MgCo₂B₂ (magnesium cobalt boride) [No. 139]
functional: r2SCAN
remark: metallic, and in good metals electrons carry most of the heat
carrier thermal conductivity at 300 K according to the Wiedemann–Franz law: 66 W/mK
bulk/shear modulus ratio: 1.65
compressional wave velocity: 7.86 km s⁻¹
S-wave velocity VS: 4.55 km s⁻¹
average sound velocity: 5.05 km s⁻¹
TD: 706 K
κ_min: 2.1 W/mK